(110)-oriented CaPb3 surface (Pm-3m) by r2SCAN -> WF 3.6 eV
(001)-oriented VSiO3 surface (C2/c), 7.4 Å slab by PBEsol (remark: not the ground state) -> surface formation energy 0.9 J/m2
Sr11Cd6Sb12 (C2/m) by r2SCAN -> ρ 5.41 g cm⁻³, formation energy with respect to competing phases -3 meV atom⁻¹, atomisation energy per atom 2.94 eV per atom
CsAg2(SeO3)2 (P-1) by r2SCAN -> net magnetic moment μ 0.0 μB/atom
C12H16CaK2N12O16 (C2/m), O-site vacancy (VO) by DD-RSH-CAM (remark: further charges may be stable) -> E(+2/+1) - E_VBM 2.53 eV, E_CBM - E(+2/+1) 6.25 eV, E(+1/0) - E_VBM 2.69 eV, E_CBM - E(+1/0) 6.09 eV, E(0/−1) - E_VBM 7.58 eV, E_CBM - E(0/−1) 1.20 eV
Sr3Pd2In9 (Immm) by r2SCAN -> Sr 4d PDOS at EF (states/eV/Sr atom) 0.36, Pd 4d PDOS at EF (states/eV/Pd atom) 0.22, In 5s PDOS at EF (states/eV/In atom) 0.036, In 5p PDOS at EF (states/eV/In atom) 0.32
Sc3IrPd2 (Cmmm) by r2SCAN -> bare conduction-electron plasma energy Ep 5.31 eV, minimum unscreened plasma energy over polarizations 5.22 eV, energy of the lowest plasmon mode 11.09 eV, plasmonic quality factor −ε1/ε2 at 633 nm 0.50, solar energy absorption of an opaque layer 38 %, T_lum (film thickness 10 nm) 49 %
monoclinic Ga2O3, substitutional Sn on the Ga site complexed with substitutional Sn on the Ga site (SnGa–SnGa) by HSE06 -> total magnetic moment in charge state +2 0 μB
Sc4C2Sb (Cmcm) by r2SCAN -> net magnetic moment μ 0.0 μB/atom
La2Cu (Cmcm) by r2SCAN -> V/N 28 A^3/atom
cristobalite-like GeSe2 (I-42d), Se-site vacancy (VSe) by HSE06 -> zero-phonon line energy E_ZPL for capture of a hole by the defect with charge -1 1.58 eV, Franck-Condon shift dFC for capture of a hole by a center of charge -1 0.50 eV, ⟨ħω⟩ (h⁺ capture, initial q = -1) 17 meV, S (Huang–Rhys, lower bound) for h⁺ capture at q = -1 29.4, classical hole capture barrier (q = -1) 0.58 eV, emission peak energy for radiative hole capture in charge state -1 1.08 eV
Fe2Pt9Zn (P4/mmm) by r2SCAN + spin-orbit coupling -> magnetocrystalline anisotropy energy per unit volume 1.42 MJ/m³, magnetic anisotropy ΔE 0.78 meV per magnetic atom
melt-quenched amorphous Hf0.95Si0.05Ox by r2SCAN+rVV10 (remark: a learned potential made the glass) -> cv (harmonic, 100 K) 0.118 J g⁻¹ K⁻¹, cv (harmonic, 150 K) 0.174 J g⁻¹ K⁻¹, cv (harmonic, 200 K) 0.218 J g⁻¹ K⁻¹, cv (harmonic, 250 K) 0.252 J g⁻¹ K⁻¹, cv (harmonic, 300 K) 0.277 J g⁻¹ K⁻¹, cv (harmonic, 400 K) 0.309 J g⁻¹ K⁻¹
melt-quenched amorphous O-Sc (40 at.% Sc, balance O), interstitial Cl (Cl_i) by HSE06 (remark: this method missed its lab check; a learned potential made the glass) -> standard deviation over sites of the vertical charge transition level above the VBM, charge 0 to -1 0.29 eV
Sr2Rh2Br (P63/mmc) by r2SCAN+rVV10 -> absorptive part of the interband relative permittivity at 3 eV 7.1, absorptive part of the interband relative permittivity at 5 eV 3.7
Ag2MgSiSe3S (Cm), Mg-site vacancy (VMg) by r2SCAN with HSE06 band edges (remark: further charges may be stable) -> E(0/−2) - E_VBM 0.46 eV, E_CBM - E(0/−2) 1.45 eV
Ni2Pd6Te (Cmmm) by PBEsol (remark: the magnetic order is undecided) -> highest magnetic moment on any atom 0.84 μB, saturation magnetisation μ_0M_s 0.19 T, absolute spin polarisation at the Fermi level 68 %, energy of the lowest non-ferromagnetic order relative to the ferromagnetic state 0.0 meV per magnetic atom
K2Cr2US6 (C2/m) by r2SCAN -> absolute local spin moment on Cr including SOC 2.85 μB, absolute local spin moment on U including SOC 1.74 μB, total spin moment M_spin with spin–orbit coupling (SOC) 7.88 μB per formula unit
WRh3 (P63/mmc) by r2SCAN -> W-projected mean phonon frequency 135 cm⁻¹, Rh-projected mean phonon frequency 186 cm⁻¹
NaRaPO4 (P3m1) by r2SCAN shifted to the HSE06 gap -> threshold energy for direct absorption of 1 per micrometer 7.25 eV, calculated blueshift of the absorption onset from the bandgap 1.15 eV, threshold energy for direct absorption of 10 per micrometer 8.08 eV, α_direct at λ = 589 nm 0.00 per μm, ideal PCE at 0.5 μm absorber thickness (direct transitions only) 0.0 %
BSeF (R3m) by r2SCAN+rVV10 (remark: without LO-TO splitting) -> highest Γ-point phonon frequency 1229 cm⁻¹
C9H8N2O (P21) by r2SCAN+rVV10 -> electron effective mass along a direction 20° from [10−1] 3.8 m₀, me* along b 5.5 m₀, electron effective mass along a direction 13° from [101] 13 m₀
CaSn2S3 (P-3m1) by r2SCAN -> effective mass of electrons 0.24 m₀
MgAu14Zn (P4/mmm) by r2SCAN -> plasma energy ħω_p 7.34 eV, rms band velocity at the Fermi level 11.2 ×10⁵ m/s, ρ0λ product 10.5 ×10⁻¹⁶ Ω m², smallest intraband plasma frequency 7.19 eV, max. plasma freq. 7.42 eV, product of bulk resistivity and mean free path (ρ0λ) along the optimal axis 10.4 ×10⁻¹⁶ Ω m²